DFT-r2SCAN run on NaCsSeO4 in P6_3 finished: energy above hull = 20 meV/atom, cohesive energy = 3.74 eV/atom, density = 3.47 g/cm³
DFT-r2SCAN run on Au3Y2Ca2 in R-3m finished: energy of formation = -0.73 eV per atom
DFT-r2SCAN run on InZn2Rh4Hf in P4/mmm finished: unscreened plasma energy of free electrons = 3.72 eV, least unscreened plasma energy over polarisations = 3.66 eV, lowest plasmon = 13.62 eV, sunlight absorbed by an opaque piece = 47 %, daylight through a 10 nm film = 22 %, width of hyperbolic range = 0.00 eV
DFT-r2SCAN run on InCuPdLa in R3m finished: width of hyperbolic range = 0.00 eV, mean interband ε2 from 800 to 2500 nm = 28